First-principles data

| Crystal | Space group | Case | Theory | Remark | Result |
|---|---|---|---|---|---|
| ScAlCO | P63mc | B on C's site | r2SCAN with HSE06 band edges | - | (0/1-) charge transition level above the VBM 0.83 eV; (0/1-) charge transition level below the CBM 1.34 eV |
| CaSiO3-walstromite | - | missing O atom, lattice site 2i, frac. coords [0.41, 0.38, 0.41] | HSE06 | further charges may be stable | (2+/0) charge transition level above the VBM 3.32 eV; (2+/0) charge transition level below the CBM 3.28 eV |
| Ba3Bi2(PO4)4 | C2/c | missing O atom, site (0.07, 0.32, 0.4), multiplicity 8, Wyckoff letter f | r2SCAN with HSE06 band edges | further charges may be stable | (2+/0) charge transition level above the VBM 3.08 eV; (2+/0) charge transition level below the CBM 2.45 eV |
| Sr3ScP3 | P21/c | Li on Sr's site, site 4e at 0.31 0.74 0.79 | HSE06 | - | (3+/1-) charge transition level above the VBM 0.39 eV; (3+/1-) charge transition level below the CBM 1.96 eV |